Computed values

Task: estimate the r2SCAN+rVV10 result for CaBi₂ in Cmcm.
Answer: Ca 3d partial density of states at the Fermi level per eV per Ca atom 0.14, Bi 6s partial density of states at the Fermi level per eV per Bi atom 0.023 and Bi 6p partial density of states at the Fermi level per eV per Bi atom 0.32

Task: estimate the DFT-r2SCAN result for Sc6PtSn2 in P-62m.
Answer: Sc 3d partial density of states at the Fermi level per eV per Sc atom 0.86, Pt 5d partial density of states at the Fermi level per eV per Pt atom 0.15, Sn 5s partial density of states at the Fermi level per eV per Sn atom 0.007 and Sn 5p partial density of states at the Fermi level per eV per Sn atom 0.28

Task: estimate the DFT-r2SCAN result for Ti₂NiIrCu₂Ga₂ in P4̄m2.
Answer: Ti 3d partial density of states at the Fermi level per eV per Ti atom 1.23, Ni 3d partial density of states at the Fermi level per eV per Ni atom 0.35, Ir 5d partial density of states at the Fermi level per eV per Ir atom 0.51, Cu 3d partial density of states at the Fermi level per eV per Cu atom 0.27, Ga 4s partial density of states at the Fermi level per eV per Ga atom 0.022 and Ga 4p partial density of states at the Fermi level per eV per Ga atom 0.35

Q: What does DFT-r2SCAN give for Sn5AsP4 in Immm?
A: The Sn 5s partial density of states at the Fermi level per eV per Sn atom is 0.14, the Sn 5p partial density of states at the Fermi level per eV per Sn atom is 0.19, the As 4s partial density of states at the Fermi level per eV per As atom is 0.025, the As 4p partial density of states at the Fermi level per eV per As atom is 0.24 and the P 3p partial density of states at the Fermi level per eV per P atom is 0.24.

Task: estimate the DFT-r2SCAN result for La₂PdIn in P4/mmm.
Answer: La 5d partial density of states at the Fermi level per eV per La atom 0.96, La 4f partial density of states at the Fermi level per eV per La atom 0.096, Pd 4d partial density of states at the Fermi level per eV per Pd atom 0.12, In 5s partial density of states at the Fermi level per eV per In atom 0.034 and In 5p partial density of states at the Fermi level per eV per In atom 0.48

Task: estimate the r2SCAN+rVV10 result for La7As5Te in Cmcm.
Answer: La 5d partial density of states at the Fermi level per eV per La atom 0.74, La 4f partial density of states at the Fermi level per eV per La atom 0.071, As 4s partial density of states at the Fermi level per eV per As atom 0.002, As 4p partial density of states at the Fermi level per eV per As atom 0.063, Te 5s partial density of states at the Fermi level per eV per Te atom 0.008 and Te 5p partial density of states at the Fermi level per eV per Te atom 0.053

Task: estimate the DFT-r2SCAN result for LaPd₄In₆ in P6̄m2.
Answer: La 5d partial density of states at the Fermi level per eV per La atom 0.73, La 4f partial density of states at the Fermi level per eV per La atom 0.098, Pd 4d partial density of states at the Fermi level per eV per Pd atom 0.20, In 5s partial density of states at the Fermi level per eV per In atom 0.061 and In 5p partial density of states at the Fermi level per eV per In atom 0.30

Task: estimate the DFT-r2SCAN result for Ca₂Pd₆Te in C2/m.
Answer: Ca 3d partial density of states at the Fermi level per eV per Ca atom 0.20, Pd 4d partial density of states at the Fermi level per eV per Pd atom 0.43, Te 5s partial density of states at the Fermi level per eV per Te atom 0.060 and Te 5p partial density of states at the Fermi level per eV per Te atom 0.74

Task: estimate the DFT-r2SCAN result for AcCoSn₂ in Cmcm.
Answer: Ac 6d partial density of states at the Fermi level per eV per Ac atom 0.25, Ac 5f partial density of states at the Fermi level per eV per Ac atom 0.054, Co 3d partial density of states at the Fermi level per eV per Co atom 0.60, Sn 5s partial density of states at the Fermi level per eV per Sn atom 0.019 and Sn 5p partial density of states at the Fermi level per eV per Sn atom 0.11

Task: estimate the DFT-r2SCAN result for Ba₆SrCa₈ in R3̄.
Answer: Ba 5d partial density of states at the Fermi level per eV per Ba atom 0.77, Sr 4d partial density of states at the Fermi level per eV per Sr atom 0.49 and Ca 3d partial density of states at the Fermi level per eV per Ca atom 0.36

Q: What does DFT-r2SCAN give for epsilon-Ti2N in P42/mnm?
A: The Ti 3d partial density of states at the Fermi level per eV per Ti atom is 0.62 and the N 2p partial density of states at the Fermi level per eV per N atom is 0.053.

Q: What does r2SCAN+U give for Sr2NiO3Cl in P4/nmm?
A: The Sr 4d partial density of states at the Fermi level per eV per Sr atom is 0.016, the Ni 3d partial density of states at the Fermi level per eV per Ni atom is 0.27, the O 2p partial density of states at the Fermi level per eV per O atom is 0.31 and the Cl 3p partial density of states at the Fermi level per eV per Cl atom is 0.014.

Q: What does DFT-r2SCAN give for CrB-type PrNi?
A: The Pr 5d partial density of states at the Fermi level per eV per Pr atom is 0.88 and the Ni 3d partial density of states at the Fermi level per eV per Ni atom is 0.37.

Q: What does DFT-r2SCAN give for NbCrGe in Pnma?
A: The Nb 4d partial density of states at the Fermi level per eV per Nb atom is 0.35, the Cr 3d partial density of states at the Fermi level per eV per Cr atom is 0.28, the Ge 4s partial density of states at the Fermi level per eV per Ge atom is 0.005 and the Ge 4p partial density of states at the Fermi level per eV per Ge atom is 0.046.

Q: What does DFT-r2SCAN give for Ti₂Ni₉Cu in P4/mmm?
A: The Ti 3d partial density of states at the Fermi level per eV per Ti atom is 0.34, the Ni 3d partial density of states at the Fermi level per eV per Ni atom is 0.62 and the Cu 3d partial density of states at the Fermi level per eV per Cu atom is 0.35.

Q: What does DFT-r2SCAN give for Ce₃Au₆Sn₅ in Pmmn?
A: The Ce 5d partial density of states at the Fermi level per eV per Ce atom is 0.51, the Ce 4f partial density of states at the Fermi level per eV per Ce atom is 0.43, the Au 5d partial density of states at the Fermi level per eV per Au atom is 0.080, the Sn 5s partial density of states at the Fermi level per eV per Sn atom is 0.046 and the Sn 5p partial density of states at the Fermi level per eV per Sn atom is 0.29.

Q: What does DFT-r2SCAN give for SrCaB₁₂ in P4/mmm?
A: The Sr 4d partial density of states at the Fermi level per eV per Sr atom is 0.020, the Ca 3d partial density of states at the Fermi level per eV per Ca atom is 0.019 and the B 2p partial density of states at the Fermi level per eV per B atom is 0.010.

Task: estimate the DFT-r2SCAN result for Au₅GaBi in P4/mmm.
Answer: Au 5d partial density of states at the Fermi level per eV per Au atom 0.11, Ga 4s partial density of states at the Fermi level per eV per Ga atom 0.15, Ga 4p partial density of states at the Fermi level per eV per Ga atom 0.43, Bi 6s partial density of states at the Fermi level per eV per Bi atom 0.022 and Bi 6p partial density of states at the Fermi level per eV per Bi atom 0.66

Q: What does DFT-r2SCAN give for Y₄Pt₃Sn in Pmm2?
A: The Y 4d partial density of states at the Fermi level per eV per Y atom is 0.87, the Pt 5d partial density of states at the Fermi level per eV per Pt atom is 0.14, the Sn 5s partial density of states at the Fermi level per eV per Sn atom is 0.026 and the Sn 5p partial density of states at the Fermi level per eV per Sn atom is 0.62.

Task: estimate the DFT-r2SCAN result for Sr₂Pd₃Ge₂ in C2/m.
Answer: Sr 4d partial density of states at the Fermi level per eV per Sr atom 0.15, Pd 4d partial density of states at the Fermi level per eV per Pd atom 0.14, Ge 4s partial density of states at the Fermi level per eV per Ge atom 0.012 and Ge 4p partial density of states at the Fermi level per eV per Ge atom 0.32

Task: estimate the r2SCAN+U result for Cr5O9 in P-1.
Answer: Cr 3d partial density of states at the Fermi level per eV per Cr atom 0.34 and O 2p partial density of states at the Fermi level per eV per O atom 0.19

Task: estimate the DFT-r2SCAN result for Mg₈GaSn₂ in C2/m.
Answer: Ga 4s partial density of states at the Fermi level per eV per Ga atom 0.073, Ga 4p partial density of states at the Fermi level per eV per Ga atom 0.22, Sn 5s partial density of states at the Fermi level per eV per Sn atom 0.043 and Sn 5p partial density of states at the Fermi level per eV per Sn atom 0.22

Q: What does DFT-r2SCAN give for ScNiPt₆ in P4/mmm?
A: The Sc 3d partial density of states at the Fermi level per eV per Sc atom is 0.30, the Ni 3d partial density of states at the Fermi level per eV per Ni atom is 1.06 and the Pt 5d partial density of states at the Fermi level per eV per Pt atom is 0.88.

Task: estimate the DFT-r2SCAN result for Fe3Pt7 in C2/m.
Answer: Fe 3d partial density of states at the Fermi level per eV per Fe atom 0.47 and Pt 5d partial density of states at the Fermi level per eV per Pt atom 0.44